Computed values

crystal  symmetry  method  reflectance at 450 nm [%]  reflectance at 550 nm [%]  reflectance at 633 nm [%]  reflectance at 650 nm [%]
Cu₃SiSeS₃  Cm, #8  r2SCAN meta-GGA  22  16  12  11